4H-BaCrO3 by r2SCAN+U => E_f -2.60 eV/atom
Sc2SbTe (space group P6_3/mmc) by DFT-r2SCAN => E_f -1.27 eV/atom
Ba3CeSn2O9 (barium cerium tin oxide) (space group P-3m1) by DFT-r2SCAN => E_f -2.80 eV/atom
AgIn6Ga3 (space group P21/c) by DFT-r2SCAN => E_f 0.03 eV/atom
Mg-Y-Cu-Ni compound Mg3Y6CuNi2 (space group Cmmm) by MACE-MPA-0 (machine-learned potential) => E_f -0.22 eV/atom
CeWO4Cl (space group Pc) by r2SCAN+D4 => E_f -2.88 eV/atom
Mg-Co-Zn compound MgCo4Zn8 (space group I4/mmm) by DFT-r2SCAN => E_f -0.06 eV/atom
delta-Ni2Al3 by DFT-r2SCAN => E_f -0.64 eV/atom; vs observed: formation enthalpy = -282.42 kJ/mol (298 K)
FeNi4Pt (space group Amm2) by GAM (remark: doubtful: it includes the strain energy of another functional's geometry) => E_f -0.09 eV/atom
NiSi2S5 (space group Pnma) by r2SCAN+rVV10 => E_f -0.65 eV/atom
Tl5At2Br3 (space group C2/m) by r2SCAN+rVV10 => E_f -0.77 eV/atom
K2N2F (space group C2/m) by BLYP => E_f -1.37 eV/atom
HfZrCu2 (space group P4mm) by MACE-MPA-0 (machine-learned potential) => E_f -0.16 eV/atom
Eu-Mg-Pd compound EuMgPd (space group Pnma) by r2SCAN+rVV10 => E_f -0.59 eV/atom
PtSiGe (space group Imma) by TM (remark: doubtful: it includes the strain energy of another functional's geometry) => E_f -0.36 eV/atom
Td-tungsten(IV) selenide by r2SCAN+D3(BJ)-ATM => E_f -0.53 eV/atom; vs observed: WSe2 (P63/mmc): formation enthalpy = -185.3 kJ/mol, or -0.6402 eV/atom (298 K)